formula & space group & method & result \\
\hline
LaIrCoSi$_2$ & I$\bar{4}$m2 & LDA & unit cell volume (Z = 2) 162.1 Å³ \\
Cu$_4$S$_2$Cl$_5$ & P$\bar{1}$ & r2SCAN & cell volume V 250.4 Å³; number of formula units Z 1 \\
Au7Sn & Fm-3m & r2SCAN & unit cell volume (Z = 4) 581.9 Å³ \\
Zr5TiSn2 & I4/mmm & r2SCAN & volume of the conventional unit cell 345.6 Å³; number of formula units Z 2 \\